Computed values

formula; space group; system; theory; result
monoclinic BS2; P21/c, #14; P on the S site, 4e site at (0.39, 0.74, 0.78), most favorable growth conditions for the defect; r2SCAN+rVV10 with HSE06 band edges; "formation energy with Fermi level at valence band top (charge +1) 0.90 eV; formation energy with Fermi level at valence band top (charge 0) 1.32 eV; formation energy with Fermi level at valence band top (charge -1) 3.37 eV"
LiCO2Br; Pmmn; -; r2SCAN+rVV10; "energy above hull 47 meV/atom; cohesive energy 4.78 eV/atom; density 2.52 g/cm³"
orthorhombic Sc2Se3; Immm, #71; ε_[010] = +1%, uniaxial; GGA-PBEsol; lowest optical phonon at the zone centre (negative if imaginary) 69.45 cm⁻¹
rhombohedral BaPb3; R-3m, #166; ε_[0001] = +1.5%, uniaxial; r²SCAN; mean transverse strain -0.393 %
monoclinic Li6YLuSb4; C2/m, #12; -; PET-OMAD-S (machine-learned potential); bulk modulus 45 GPa
tetragonal SrLa2CSn; P4/mmm, #123; -; r²SCAN; "density of states within about 0.4 eV of the Fermi level 0.303 states/eV per atom; highest zone-centre vibration of the computed cell 423.5 cm⁻¹"
orthorhombic Rh5Ge2Si; Pbam, #55; -; r²SCAN; states at the Fermi level 0.58 per eV per atom
Ti2NiPdSn2; Pm; -; r²SCAN; volume 18.4 Å³ per atom